Computed values

1. CsNaTe (P4/nmm), element: Na: r²SCAN+rVV10, harmonic root-mean-square displacement of Na along one axis at 298 K by r2SCAN with dispersion forces 0.160 Å